Calculated properties

crystal & space group & system & functional & remark & result \\
\hline
NiCu$_{6}$Y$_{2}$Ba$_{4}$O$_{15}$ & Cm, no. 8 & - & r²SCAN+U & - & energy of formation -2.02 eV/atom \\
CuLaF$_{5}$ & C2/c, no. 15 & - & DFT-r2SCAN & - & net moment 0.00 μB/atom \\
GaY$_{2}$P & Cmcm, no. 63 & - & DFT-r2SCAN & - & density 4.90 g/cm³; energy above competing phases 12 meV/atom; cohesive energy 4.92 eV/atom; states at Fermi level 0.41 per eV per atom \\
Pt$_{2}$Y$_{2}$O$_{7}$ & Fd$\bar{3}$m, no. 227 & - & DFT-r2SCAN & - & field gradient Vzz (Y) -9.72 ×10²¹ V/m²; field gradient's asymmetry (Y) 0.00 \\
Cs$_{3}$GeS$_{3}$ & C2/m, no. 12 & - & r²SCAN+rVV10 & - & elastic constant (C44) 14.6 GPa; elastic constant (C55) 13.8 GPa; elastic constant (C66) 8.8 GPa; elastic constant (C15) 6.2 GPa; elastic constant (C25) 0.5 GPa; elastic constant (C35) 3.3 GPa \\
SnNiTm & Pnma, no. 62 & - & DFT-r2SCAN & - & colour CIELAB (L*) 73; colour CIELAB (a*) 5; colour CIELAB (b*) 3; colour CIELAB (C*) 5 \\
InSc$_{3}$S$_{6}$ & R3, no. 146 & - & r²SCANh & - & net moment 0.00 μB/atom \\
Au$_{2}$MnCl$_{8}$ & C2/c, no. 15 & - & r²SCAN+U+rVV10 & - & mean Bader charge (Mn) 1.45 e; mean Bader charge (Au) 0.85 e; mean Bader charge (Cl) -0.39 e \\
Mn$_{6}$MoTi$_{5}$ & Immm, no. 71 & - & DFT-r2SCAN & - & elastic constant (C11) 210 GPa; elastic constant (C12) 76.0 GPa; elastic constant (C13) 133 GPa; elastic constant (C22) 269 GPa; elastic constant (C23) 71.7 GPa; elastic constant (C33) 208 GPa \\
SnAg$_{9}$Mg$_{2}$ & P4/mmm, no. 123 & recoil-free γ-ray resonance absorption by tin-119 & DFT-r2SCAN & - & isomer shift against CaSnO3 or SnO2 (Sn) 2.03 mm/s \\
AgSbF$_{6}$ & R$\bar{3}$, no. 148 & at 6 GPa & PET-MAD-S 1.6 (machine-learned potential) & - & lowest optical phonon at the zone centre (negative if imaginary) 74.20 cm⁻¹ \\
AlGeP & P3m1 & P vacancy, site 1c at 2/3 1/3 0.41 & r²SCAN with HSE06 band edges & - & transition level above valence band (+1/0) 0.53 eV; transition level below conduction band (+1/0) 0.76 eV; transition level above valence band (0/-1) 0.70 eV; transition level below conduction band (0/-1) 0.59 eV \\
Sb$_{2}$O$_{5}$ & Cmmm, no. 65 & - & DFT-r2SCAN & - & mean electron mass 0.18 m_e \\
TiHf$_{2}$S$_{6}$ & C2/m, no. 12 & Ti self-interstitial ($\mathrm{Ti_{i}}$), growth conditions giving the lowest defect formation energy & r²SCAN+rVV10 with HSE06 band edges & further charges may be stable & formation energy with Fermi level at valence band top (charge +4) -4.84 eV; formation energy with Fermi level at valence band top (charge +3) -3.61 eV; formation energy with Fermi level at valence band top (charge +2) -2.34 eV; formation energy with Fermi level at valence band top (charge +1) -1.05 eV; formation energy with Fermi level at valence band top (charge 0) 0.25 eV \\
Ti$_{4}$Ag$_{2}$O$_{9}$ & C2/m, no. 12 & Al dopant on a Ti site ($\mathrm{Al_{Ti}}$), lattice site 4i, frac. coords [0.3, 0, 0.61] & DFT-HSE06 & further charges may be stable & transition level above valence band (0/-1) 0.50 eV; transition level below conduction band (0/-1) 2.67 eV \\
anti-Ruddlesden-Popper Sr$_{4}$P$_{2}$O & I4/mmm, no. 139 & (001) facet, Sr termination above P & r²SCAN+rVV10 & - & surface energy 0.71 J/m2 \\
Zn$_{3}$LaCd$_{2}$ & P6/mmm, no. 191 & - & M06-SX & - & calculated band gap 0.00 eV \\
AlBiSr$_{2}$S$_{5}$ & Cmc2$_{1}$, no. 36 & - & r²SCAN + spin-orbit coupling & - & undoped conductivity over relaxation time (a, 900 K) 0.00013 ×10¹⁸ per Ω m s; undoped conductivity over relaxation time (b, 900 K) 3.8e-05 ×10¹⁸ per Ω m s; undoped conductivity over relaxation time (c, 900 K) 3.4e-05 ×10¹⁸ per Ω m s \\
BiBa$_{2}$As$_{2}$ & Immm, no. 71 & - & r²SCAN+rVV10 & - & nearest neighbours (As–As) 2.64 Å; nearest neighbours (Bi–As) 3.17 Å; nearest neighbours (Ba–As) 3.40 Å \\
ordered MoSe$_{0.5}$S$_{1.5}$ & P3m1, no. 156 & conduction-band electrons & HSE06 + spin-orbit coupling & - & Seebeck coefficient at 900 K (doping 1e+18 per cm³) -649 μV/K; Seebeck coefficient at 900 K (doping 1e+19 per cm³) -461 μV/K; Seebeck coefficient at 900 K (doping 1e+20 per cm³) -268 μV/K; Seebeck coefficient at 900 K (doping 1e+21 per cm³) -121 μV/K \\
YCaKBr$_{6}$ & P$\bar{3}$1c, no. 163 & - & DFT-HSE06 & - & calculated band gap 5.67 eV \\
CuPO$_{4}$ & Cc, no. 9 & - & r²SCAN+rVV10 & - & volume 11.4 Å³/atom \\
Sn$_{2}$Pd$_{4}$Mg$_{3}$ & P$\bar{3}$m1, no. 164 & - & DFT-r2SCAN & - & interband ε2 (0.5 eV) 87; interband ε2 (0.75 eV) 31; interband ε2 (1 eV) 12; interband ε2 (1.25 eV) 8.9; interband ε2 (1.5 eV) 5.5; interband ε2 (2 eV) 3.7 \\
Bi$_{2}$O$_{2}$S & Pnnm, no. 58 & S-site vacancy ($\mathrm{V_{S}}$) & r²SCAN with HSE06 band edges & further charges may be stable & transition level above valence band (+2/+1) 1.57 eV; transition level below conduction band (+2/+1) 0.00 eV; transition level above valence band (+1/0) 1.58 eV; transition level below conduction band (+1/0) 0.00 eV \\
PuTlO$_{4}$ & P2$_{1}$/c, no. 14 & - & DFT-r2SCAN & - & mean electron mass 4.50 m_e \\
LaLiS$_{2}$ & P$\bar{3}$m1, no. 164 & - & SevenNet-0 (machine-learned potential) & without LO-TO splitting & top optical phonon 290 cm-1 \\
MgCaSi$_{2}$O$_{6}$ & C2/c, no. 15 & - & DFT-r2SCAN & - & electron mass (at 10° from the normal to the ab plane) 0.47 m_e; electron mass (along b) 0.48 m_e; electron mass (at 10° from a) 0.52 m_e \\
ordered Co$_{2}$Hf$_{0.5}$Zr$_{0.5}$Ge$_{2}$ & Cmmm, no. 65 & - & WC & - & density of states within about 0.4 eV of the Fermi level 0.692 states/eV per atom \\
Fr3YbF6 & R-3m & - & r²SCAN shifted to the HSE06 gap & - & onset of direct absorption at 1 per μm 8.82 eV; calculated onset above band gap 2.21 eV; onset of direct absorption at 10 per μm 12.50 eV; direct absorption at 589 nm 0.00 per μm; efficiency of an ideal solar cell 0.5 μm thick by direct absorption 0.0 % \\
RbMgNiCl6 & C2 & - & r²SCAN+U+rVV10 & - & energy of formation -1.49 eV/atom \\
ZnGaInO$_{4}$ & R3m, no. 160 & biaxial ε$_{∥}$ = +1%, (0001) plane & DFT-PBEsol & - & lowest optical phonon at the zone centre (negative if imaginary) 89.39 cm⁻¹; mean lattice thermal conductivity at 300 K 19.05 W/(m K); lattice thermal conductivity across the c axis at 300 K 20.37 W/(m K); lattice thermal conductivity along the c axis at 300 K 16.40 W/(m K); mean lattice thermal conductivity at 300 K with a single isotope of each element 19.38 W/(m K) \\
wurtzite AlN & - & N-site vacancy neighboring a Ga dopant on an Al site ($\mathrm{V_{N}}$–$\mathrm{Ga_{Al}}$) & DFT-HSE06 & - & binding energy (positive if they attract) (Fermi level at the valence band's top) 0.40 eV; binding energy (positive if they attract) (Fermi level at mid-gap) 0.48 eV; binding energy (positive if they attract) (Fermi level at the conduction band's bottom) 1.11 eV; binding energy (positive if they attract) (between neutral defects) 0.66 eV \\